First-principles data

Within r²SCAN, SnNi$_2$Hf$_2$ (P4$_2$/mnm) is found to have a unit cell volume (20 atoms) of 332.2 Å³. Within r²SCAN, YAsSe (Pnma) is found to have a unit-cell volume (Z = 4) of 269.5 Å³. SnBa$_3$S$_4$O (R3m) was studied in PBEsol+U, where its volume of the conventional unit cell (hexagonal axes, Z = 3) equals 792.7 Å³. Within DFT-LDA, SnAg$_2$Mn (Fm$\bar{3}$m) is found to have a volume of the conventional unit cell (16 atoms) of 270.8 Å³. Within r2SCAN+SOC, GaAuBa$_4$ (P4/mmm) is found to have a volume of the conventional unit cell of 260.2 Å³ and a number of atoms in the cell of 6. CaSrI$_2$F$_2$ (P4mm) was studied in r2SCAN+rVV10, where its cell volume V equals 151.4 Å³ and its number of formula units Z equals 1. Within OFR2, LaHf2Al4 (I4/mmm) is found to have a cell volume (14 atoms) of 288.6 Å³. NbTiB$_4$ (Immm) was studied in r²SCAN, where its unit-cell volume (12 atoms) equals 106.6 Å³. Within r²SCAN, HfCoH2 (Pnma) is found to have a volume of the unit cell of 147.4 Å³ and a number of atoms in the cell of 16. GaAlCdSe$_4$ (C2) was studied in r²SCAN, where its volume of the conventional unit cell equals 364.7 Å³ and its number of formula units Z equals 2. Within r²SCAN, In$_6$Sr$_2$Si (P$\bar{3}$m1) is found to have a volume of the unit cell of 244.4 Å³, a number of formula units Z of 1 and a volume per atom of 27.15 Å³. SiGe (C2/m) was studied in MACE-MPA-0 (machine-learned potential), where its unit cell volume equals 347.5 Å³, its number of formula units Z equals 8 and its volume per atom equals 21.72 Å³. AlCu (P2$_1$3) was studied in r²SCAN, where its unit cell volume (Z = 4) equals 106.6 Å³. Within PET-OMat-S (machine-learned potential), Hg$_6$Cd$_2$S$_5$Se$_3$ (P3m1) is found to have a cell volume V of 450.8 Å³ and a number of formula units Z of 1. Within GGA-PBE, scandium orthotantalate (ScTaO$_4$) (C2/m) is found to have a volume of the conventional unit cell of 336.4 Å³ and a number of atoms in the cell of 24. Within r²SCAN, AlGa$_3$P$_4$ (Amm2) is found to have a cell volume of 325.4 Å³ and a number of formula units Z of 2. Within optB86b-vdW, Cu$_2$GeSb$_2$S$_6$ (P$\bar{4}$2m) is found to have a unit cell volume (Z = 4) of 1041 Å³ and a volume per atom of 23.65 Å³. Ge3Si2 (I41/amd) was studied in GGA-PBEsol, where its cell volume (20 atoms) equals 431.7 Å³ and its volume per atom equals 21.58 Å³. Within r²SCAN, Ba2Pd5Ge4 (Fmmm) is found to have a unit cell volume of 941.6 Å³ and a number of formula units Z of 4. Within r²SCAN, Zn$_3$MgGe$_2$Si$_2$N$_8$ (P1) is found to have a conventional cell volume of 174.4 Å³ and a number of formula units Z of 1. Ti$_3$SrCa$_2$O$_9$ (Amm2) was studied in rigid-ion Morse (force field) (remark: doubtful), where its cell volume (30 atoms) equals 348.6 Å³. Within DFT-LDA, half-Heusler NiMgSb (F$\bar{4}$3m) is found to have a cell volume V of 209.0 Å³ and a number of atoms in the cell of 12. Within MACE-MPA-0 (machine-learned potential), AlIr$_2$HfY (I$\bar{4}$m2) is found to have a cell volume of 198.4 Å³, a number of atoms in the cell of 10 and a volume per atom of 19.84 Å³. Within r²SCAN, Mo3Al2Si4 (C222) is found to have a unit-cell volume of 250.2 Å³ and a number of atoms in the cell of 18.